DFT results

formula & symmetry & system & theory & result \\
\hline
TaCu5 & P-62m & +2% uniaxial strain along [0001] & PET-MAD-S 1.6 (machine-learned potential) & atomic volume 12.8 Å3/atom \\
lanthanum scandium germanide (La₂ScGe₂) & P4/mbm & - & r²SCAN & crystallographic density D_x 5.92 g cm⁻³ \\
FeScAlVN₄ & Cm & - & r²SCAN & atomic volume 10.4 Å3/atom \\
hafnium tantalum niobium carbide (Hf₃Ta₂NbC₆) & Pmm2 & substitutional nitrogen on the carbon site (site 2 of 6), 8.33% N doping & r²SCAN & a-axis length 3.206 Å; b 4.557 Å; unit cell dimension c 9.619 Å; average distance from the dopant site to its 6 nearest neighbors 2.311 Å; volume change per atom -0.303 % \\
BaAu2GeS4 & I222 & - & r2SCAN+rVV10 & main component V_zz of the EFG tensor at S -12.5 ×10²¹ V/m²; (V_xx − V_yy)/V_zz at the S site 0.88; unsigned quadrupole coupling constant (QCC) of S 21.0 MHz; highest ν_NQR(S) 11.8 MHz \\
Pt5S4Se3Te3 & P3m1 & neutral Te vacancy (site 2 of 3), 45-atom cell, from the pure elements & r2SCAN+D3(BJ)-ATM & formation energy 1.72 eV \\
Mg₂Pd intermetallic & P-3m1 & - & r2SCAN+rVV10 & density of states within about 0.2 eV of the Fermi energy 0.340 states/eV per atom \\
copper nickel manganese oxide (Cu₂NiMn₃O₈) & R-3m & (01-12) facet, top layer half a plane of Cu, then Mn₂O₄ & r²SCAN & work function φ 4.99 eV \\
calcium gallium aluminum oxide (Ca₂GaAlO₅) & Cmc2₁ & - & r2SCAN + spin-orbit coupling & r²SCAN energy gap with spin-orbit interaction 4.21 eV \\
barium indium gallium selenide (Ba₂InGaSe₅) & Cmc2₁ & - & r2SCAN+rVV10 & conduction-band density-of-states effective mass 0.77 m_0; N_C (300 K) 1.7e+19 per cm³; energy separation to the next conduction band 0.15 eV; m_h 1.2 m_0; density-of-states mass m_d* for holes 1.4 m_0; N_v at 300 K 4e+19 per cm³ \\
Hf₄Ir₇Ga₆ intermetallic & Im-3m & - & r²SCAN & imaginary part of the interband dielectric function at 3 eV 25; imaginary part of the interband dielectric function at 5 eV 10 \\
CoNiGa₂ intermetallic & P4/mmm & superlattice, 3/3 stacking & HSE & theoretical band-gap energy 0.00 eV \\
LaPt₂Al₃ intermetallic & C2/m & - & r²SCAN & ρλ figure of merit along the worst transport axis 29.4 ×10⁻¹⁶ Ω m² \\
ordered BeSnAs₁.₅P₀.₅(11-1) surface & C2 & top layer As, then Sn and, on the other side, top layer As, then BeSn & r²SCAN & surface energy γ̄ (mean of top and bottom surfaces) 0.86 J m-2; bulk CBM minus lowest unoccupied surface-state energy 0.48 eV; average of the principal surface stresses (mean of both faces, tension positive) 0.5 N/m \\
TaON & I4₁md & n-type carriers & r2SCAN + spin-orbit coupling & Seebeck coefficient α for a doping density of 1e+18/cm³ at 600 K -515 μV/K; Seebeck coefficient α for a doping density of 1e+19/cm³ at 600 K -318 μV/K; Seebeck coefficient α for a doping density of 1e+20/cm³ at 600 K -139 μV/K \\
NbIrGa & P-6m2 & - & r²SCAN & Fermi-level DOS including spin-orbit effects 0.38 per eV per atom \\